Crystal; Space group; Case; Functional; Formation energy at the VBM for charge state +1 [eV]; Formation energy at the VBM for charge state 0 [eV]; Formation energy at the VBM for charge state -1 [eV]
Ag2ZnSiSe4; I-4; Al on Zn's site, in the growth that favours it most; r²SCAN with HSE06 band edges; -0.60; 1.35; 3.87